Calculations on LaCuSeS (P2₁/c) with r²SCAN shifted to the HSE06 gap yield a computed absorption onset relative to the band gap of 0.06 eV, a direct absorption onset at α = 10 μm⁻¹ of 2.62 eV, an optical absorption coefficient for vertical transitions at a wavelength of 589 nm of 3.2 per μm and an ideal PCE at 0.5 μm absorber thickness (direct transitions only) of 27.0 %.
Calculations on Ag₂HgZnBr₄ (I4̄2m) with derived from G0W0 from HSE06 yield a one-shot GW bandgap correction ΔE_g on top of HSE06 of 1.29 eV.
With PBE0, we obtain for Al on Si's site next to Mg on Si's site in α-quartz SiO2 (P3221) an E_b ((Al_{Si}–Mg_{Si}) (q = -2) formed from Al_{Si} (q = -1) + Mg_{Si} (q = -1), energy released on pairing) of -0.28 eV.
With MACE-MPA-0 (machine-learned potential), we obtain for Ti6Co5Pd (Immm) an E_form of -0.38 eV per atom.
Calculations on Rb3Ce3MgSe8 (R-3m) with r²SCAN+rVV10 yield a principal component of the electric field gradient at the rubidium site of -4.95 ×10²¹ V/m², a quadrupole asymmetry parameter for rubidium of 0.51, a Rb NQCC (absolute value) of 16.0 MHz, a highest Rb NQR frequency of 8.33 MHz, a principal component of the electric field gradient at the magnesium site of 0.10 ×10²¹ V/m² and a quadrupole asymmetry parameter for magnesium of 0.00.
With r2SCAN, we obtain for ordered Cs₀.₅Na₀.₅Ge (P2₁/c) an electron mass in a direction 6° away from the perpendicular to the b–c plane of 0.30 m_e, an electron effective mass at 6° from the c axis of 0.52 m_e and a m_e* along b of 2.0 m_e.
With r2SCAN, we obtain for SrTaO3 (P4/mbm) a strontium 4d density of states at the Fermi energy per eV per strontium atom of 0.069, a tantalum 5d density of states at the Fermi energy per eV per tantalum atom of 0.94 and an oxygen 2p density of states at the Fermi energy per eV per oxygen atom of 0.049.
Calculations on Ti(0001) on MoSi2(001) (molybdenum disilicide structure) with r²SCAN+rVV10 (remark: this method failed its lab check) yield a work of separation (WoS) of 4.67 J/m^2 and a work of adhesion (capped at twice the metal surface energy) of 4.67 J/m^2.
Calculations on a Na contact to CdS(101̄0) with r²SCAN with HSE06 band edges (remark: this method failed a lab check: a barrier's change between two contacts on one III–V crystal; this method failed a lab check: a barrier's change between two nitrides or other such compounds on Si or Ge) yield an E_c − E_F at the interface of -0.441 eV and an E_F − E_v at the interface of 2.60 eV.
With r2SCAN, we obtain for ilmenite-type CuVO₃ (R3̄) a highest infrared-active longitudinal optical mode frequency of 711 cm-1.
With r²SCAN+U, we obtain for MgMnV(PO₄)₂F₂ (P1) an average volume per atom of 12.2 Å³ per atom.
With r²SCAN with HSE06 band edges, we obtain for interstitial Pt in ZrO2 (P42/nmc) (remark: further charges may be stable) a (+4/+5) transition level above the valence band of 1.25 eV, a (+4/+5) transition level below the conduction band of 4.46 eV, a (+2/+4) transition level above the valence band of 2.53 eV, a (+2/+4) transition level below the conduction band of 3.17 eV, a (0/+2) transition level above the valence band of 3.40 eV and a (0/+2) transition level below the conduction band of 2.31 eV.
Calculations on ZnAu (P4/mmm) (on the lattice of TaAu) with r2SCAN yield an average distance from each atom to its closest neighbor of 2.885 Å and an avg. NN distance at the Zn site (12 neighbors) of 2.903 Å.
With r²SCAN with spin–orbit coupling, we obtain for electrons in CaZn₂As₂ (P3̄m1) (remark: The undoped crystal's own electrons and holes change the coefficient by 10 μV/K or more up to 10¹⁸ per cm³ at 900 K, and the second set's often at heavier doping and lower temperature too. Those values hang on the gap, and on giving electrons and holes the same relaxation time. r2SCAN usually makes a gap too narrow. HSE06 gives these bands a gap of 1.18 eV) a peak τ-scaled power factor σS²/τ at room temperature of 15 ×10¹⁰ W/(m K² s), a peak τ-scaled power factor σS²/τ at 600 K of 46 ×10¹⁰ W/(m K² s) and a peak τ-scaled power factor σS²/τ at 900 K of 83 ×10¹⁰ W/(m K² s).
Calculations on ScAgSe₂ (P4̄2₁m) with PBEsol yield an average volume per atom of 21.0 Å³ per atom.
With PET-OMAD-S (machine-learned potential), we obtain for SrScIn (P4/nmm) a modulus of rigidity (Hill average) of 17.72 GPa, an isotropic Young's modulus in the Voigt–Reuss–Hill (VRH) scheme of 45.24 GPa, an elastic modulus C11 of 62.92 GPa, an elastic modulus C12 of 9.39 GPa, an elastic modulus C13 of 27.22 GPa and an elastic modulus C33 of 50.24 GPa.
Calculations on Pnma IrGe(001) on Pna21 CdP2(100) with r²SCAN+rVV10 (remark: this method failed a lab check: work of separation) yield a work of interfacial separation of 1.49 J/m^2.
With r²SCAN with HSE06 band edges, we obtain for an AuSn contact to β-Ga₂O₃(100) (remark: this method failed its lab check) an E_c − E_F at the interface of 0.58 eV and an E_F − E_v at the interface of 3.61 eV.
Calculations on FeNi4Cu (C2/m) with r2SCAN yield a computed VBM–CBM gap of 0.00 eV.
With r²SCAN+U, we obtain for Ce4ThO9 (I-4) a local magnetic moment on Ce of 0.49 μB.
Calculations on Nb₂Se(001) deposited on trigonal La₂O₃(0001) with r²SCAN+rVV10 with HSE06 band edges (remark: this method failed a lab check: a barrier's change between two metals on one substrate) yield an E_c − E_F at the interface of 1.78 eV and an E_F − E_v at the interface of 3.49 eV.
Calculations on MnFe₂Pd₂Ni₇ (Pmm2) (+3% biaxial strain parallel to (001)) with PBEsol yield an average volume per atom of 11.8 Å³ per atom.
Calculations on a ScB₂ contact to Ge(100) with r²SCAN with HSE06 band edges (remark: this method failed its lab check) yield an E_c − E_F at the interface of 0.52 eV and an E_F − E_v at the interface of 0.14 eV.
Calculations on the (0 0 1) surface plane of Y₅Ga₃ (P4/ncc) (Ga-terminated, with 4 Y beneath) with r2SCAN yield a mean of the two principal surface stresses (tension positive) of -0.1 N/m.